PBEsol + spin-orbit coupling predicts that cubic Hf4C3N (space group Pm-3m) has a Δ_SC of 0.015 meV, a superconducting London penetration depth of 46 nm, a coherence length in the superconducting state of 8100 nm, an electronic specific heat coefficient γ including electron-phonon enhancement of 4.6 mJ/(K² mol of formula units), a N_↑(E_F) + N_↓(E_F) of 0.18 per eV per atom and an ω_p of 5.0 eV.
DFT (r2SCAN) gives La2Y2Rh3 (space group I213) a Δ_SC of 0.19 meV, a relative spread of the superconducting gap of 20 %, a superconducting London penetration depth of 100 nm, a coherence length in the superconducting state of 210 nm, an electronic specific heat coefficient γ including electron-phonon enhancement of 15 mJ/(K² mol of formula units) and a N_↑(E_F) + N_↓(E_F) of 0.57 per eV per atom.
DFT (r2SCAN) gives hexagonal TaRu3 (space group P-6m2) a Δ_SC of 1.4 meV, a relative spread of the superconducting gap of 74 %, a superconducting London penetration depth of 47 nm, a coherence length in the superconducting state of 33 nm, an electronic specific heat coefficient γ including electron-phonon enhancement of 19 mJ/(K² mol of formula units) and a N_↑(E_F) + N_↓(E_F) of 0.92 per eV per atom.
PBEsol + spin-orbit coupling gives η-AuSn4 (space group Ccce) a Δ_SC of 0.30 meV, a relative spread of the superconducting gap of 26 %, a superconducting London penetration depth of 49 nm, a coherence length in the superconducting state of 320 nm, an electronic specific heat coefficient γ including electron-phonon enhancement of 8.9 mJ/(K² mol of formula units) and a N_↑(E_F) + N_↓(E_F) of 0.44 per eV per atom.
DFT (r2SCAN) predicts that orthorhombic Ca5YZn6 (space group Cmmm) has a Δ_SC of 0.067 meV, a superconducting London penetration depth of 50 nm, a coherence length in the superconducting state of 1300 nm, an electronic specific heat coefficient γ including electron-phonon enhancement of 25 mJ/(K² mol of formula units), a N_↑(E_F) + N_↓(E_F) of 0.60 per eV per atom and an ω_p of 4.8 eV.
PBEsol + spin-orbit coupling gives orthorhombic Ti3W (space group Cmcm) a Δ_SC of 3.2 meV, a relative spread of the superconducting gap of 22 %, a superconducting London penetration depth of 86 nm, a coherence length in the superconducting state of 5.9 nm, an electronic specific heat coefficient γ including electron-phonon enhancement of 37 mJ/(K² mol of formula units) and a N_↑(E_F) + N_↓(E_F) of 1.59 per eV per atom.
DFT (r2SCAN) gives hexagonal Y3Ir2AuIn3 (space group P-62m) a Δ_SC of 0.32 meV, a relative spread of the superconducting gap of 30 %, a superconducting London penetration depth of 62 nm, a coherence length in the superconducting state of 170 nm, an electronic specific heat coefficient γ including electron-phonon enhancement of 27 mJ/(K² mol of formula units) and a N_↑(E_F) + N_↓(E_F) of 0.76 per eV per atom.
PBEsol + spin-orbit coupling gives tetragonal HfCuSi2 (space group P4/nmm) a Δ_SC of 0.021 meV, a superconducting London penetration depth of 52 nm, a coherence length in the superconducting state of 4000 nm, an electronic specific heat coefficient γ including electron-phonon enhancement of 4.7 mJ/(K² mol of formula units), a N_↑(E_F) + N_↓(E_F) of 0.36 per eV per atom and an ω_p of 4.4 eV.
DFT (r2SCAN) gives CrB-type ThRu a Δ_SC of 0.061 meV, a superconducting London penetration depth of 56 nm, a coherence length in the superconducting state of 1200 nm, an electronic specific heat coefficient γ including electron-phonon enhancement of 3.9 mJ/(K² mol of formula units), a N_↑(E_F) + N_↓(E_F) of 0.57 per eV per atom and an ω_p of 4.3 eV.
PBEsol + spin-orbit coupling predicts that cubic BiPtTe (space group P213) has a Δ_SC of 0.20 meV, a relative spread of the superconducting gap of 65 %, a superconducting London penetration depth of 68 nm, a coherence length in the superconducting state of 340 nm, an electronic specific heat coefficient γ including electron-phonon enhancement of 5.7 mJ/(K² mol of formula units) and a N_↑(E_F) + N_↓(E_F) of 0.51 per eV per atom.
PBEsol + spin-orbit coupling predicts that trigonal In2Te (space group P-3m1) has a Δ_SC of 0.17 meV, a relative spread of the superconducting gap of 27 %, a superconducting London penetration depth of 49 nm, a coherence length in the superconducting state of 720 nm, an electronic specific heat coefficient γ including electron-phonon enhancement of 3.7 mJ/(K² mol of formula units) and a N_↑(E_F) + N_↓(E_F) of 0.33 per eV per atom.
DFT (r2SCAN) gives tetragonal La2IrPt3Al4 (space group P-4m2) a Δ_SC of 0.41 meV, a relative spread of the superconducting gap of 35 %, a superconducting London penetration depth of 65 nm, a coherence length in the superconducting state of 130 nm, an electronic specific heat coefficient γ including electron-phonon enhancement of 26 mJ/(K² mol of formula units) and a N_↑(E_F) + N_↓(E_F) of 0.67 per eV per atom.
DFT (r2SCAN) predicts that Sc6Rh7Al16 (space group Fm-3m) has a Δ_SC of 0.036 meV, a superconducting London penetration depth of 110 nm, a coherence length in the superconducting state of 1200 nm, an electronic specific heat coefficient γ including electron-phonon enhancement of 34 mJ/(K² mol of formula units), a N_↑(E_F) + N_↓(E_F) of 0.36 per eV per atom and an ω_p of 2.2 eV.
PBEsol + spin-orbit coupling gives tetragonal TiTaC2 (space group P4/mmm) a Δ_SC of 0.30 meV, a relative spread of the superconducting gap of 52 %, a superconducting London penetration depth of 39 nm, a coherence length in the superconducting state of 340 nm, an electronic specific heat coefficient γ including electron-phonon enhancement of 4.1 mJ/(K² mol of formula units) and a N_↑(E_F) + N_↓(E_F) of 0.29 per eV per atom.